{"compound": "CHfMoN", "space_group": "#174", "method": "MACE-MPA-0 (machine-learned potential)", "unit cell volume (Z = 3) [Å³]": 142.4, "volume per atom [Å³]": 11.87}
{"compound": "AsBiP₂Sn₅Zn", "space_group": "#38", "method": "DFT (PBE)", "cell volume V [Å³]": 571.4, "number of formula units Z": 2}
{"compound": "HgS", "space_group": "#194", "method": "DFT-LDA", "unit cell volume (4 atoms) [Å³]": 81.27, "volume per atom [Å³]": 20.32}
{"compound": "α-HGaO2", "space_group": "Pnma", "method": "DFT (PBEsol)", "unit cell volume (Z = 4) [Å³]": 130.3, "volume per atom [Å³]": 8.145}
{"compound": "Ga₂InS₄", "space_group": "#1", "method": "r2SCAN+rVV10", "unit cell volume (14 atoms) [Å³]": 329.4}
{"compound": "C₂O₆Ti", "space_group": "#14", "method": "DFT (r2SCAN)", "unit cell volume (Z = 2) [Å³]": 209.2}
{"compound": "O₅Ta₂", "space_group": "#139", "method": "DFT (PBEsol)", "unit cell volume (14 atoms) [Å³]": 264.4}
{"compound": "NaGaSe2", "space_group": "I-42d", "method": "DFT (r2SCAN)", "unit cell volume [Å³]": 423.4, "number of atoms in the cell": 16}
{"compound": "Te4S", "space_group": "C2", "method": "r2SCAN+rVV10", "volume of the unit cell [Å³]": 968.7, "number of atoms in the cell": 30}
{"compound": "AsBBiIn", "space_group": "#160", "method": "PET-OMat-S (machine-learned potential)", "conventional cell volume (hexagonal axes, 12 atoms) [Å³]": 305.8}
{"compound": "orthorhombic BaI₂", "space_group": "#62", "method": "DFT (PBEsol)", "volume of the unit cell (Z = 4) [Å³]": 472.1, "volume per atom [Å³]": 39.35}
{"compound": "FeH₄NSe₂", "space_group": "#12", "method": "r2SCAN+rVV10", "unit cell volume (Z = 4) [Å³]": 439.7}
{"compound": "InMo4O6", "space_group": "P4/mbm", "method": "r2SCAN+U", "unit cell volume [Å³]": 290.0, "number of formula units Z": 2}
{"compound": "Cu19Sn20I", "space_group": "P3m1", "method": "r2SCAN+rVV10", "unit cell volume [Å³]": 1543, "number of atoms in the cell": 80}
{"compound": "AsGa₄N₂P", "space_group": "#160", "method": "MACE-MPA-0 (machine-learned potential)", "cell volume (hexagonal axes) [Å³]": 401.8, "number of atoms in the cell": 24}
{"compound": "AuPd₃Zn₄", "space_group": "#123", "method": "DFT (r2SCAN)", "cell volume V (Z = 1) [Å³]": 114.9, "volume per atom [Å³]": 14.36}